Simulation summary

strontium tin oxide Sr₉Sn₃O₂ (space group P3̄m1); r²SCAN; density: 4.57 g/cm³; energy above competing phases: 49 meV/atom; cohesive energy: 3.58 eV/atom
FeCoRhSbAs4 (space group P21/c); r²SCAN+rVV10; density: 8.04 g/cm³; energy above competing phases: 74 meV/atom; cohesive energy: 4.14 eV/atom; states at Fermi level: 0.13 per eV per atom
KNaCaHgBiP (space group Pmc2₁); r²SCAN+rVV10; density: 5.54 g/cm³; cohesive energy: 2.48 eV/atom; states at Fermi level: 0.002 per eV per atom
strontium platinum germanide Sr₂PtGe₃ (space group Pmm2); r²SCAN; density: 6.58 g/cm³; energy above competing phases: 30 meV/atom; cohesive energy: 4.28 eV/atom; states at Fermi level: 0.34 per eV per atom
amorphous iron-zirconium-cobalt-copper-silicon-boron alloy (74 at.% Fe, 2 at.% Zr, 1 at.% Co, 1 at.% Cu, 13 at.% Si and 9 at.% B); r²SCAN (remark: a learned potential made the glass); density: 7.04 g/cm³
barium magnesium arsenide BaMg₂As₂ (space group I4/mmm); r²SCAN; density: 4.318 g/cm³; mean distance to the nearest neighbour: 2.851 Å; lattice constant a: 4.328 Å; lattice constant c: 13.79 Å; mean distance from the As site to its 4 nearest neighbours: 2.665 Å
sodium barium germanide NaBa₂Ge₂ (space group P4/mbm); r²SCAN; density: 4.22 g/cm³; energy above competing phases: 77 meV/atom; cohesive energy: 3.08 eV/atom; states at Fermi level: 0.59 per eV per atom
Be3Sn2P4Se (space group F222); r²SCAN; density: 3.99 g/cm³; energy above competing phases: 18 meV/atom; cohesive energy: 3.81 eV/atom